Calculated properties

Ba2BS6 (P21/c), (001) surface, ending in Ba over S and S, from the bulk band edges / HSE06 / surface electron affinity: 2.13 eV
tricalcium tungstate (R-3), (11-20) facet, half a layer of O termination above 2 Ca, 2 O and Ca, from the bulk band edges / HSE06 / surface electron affinity: 0.94 eV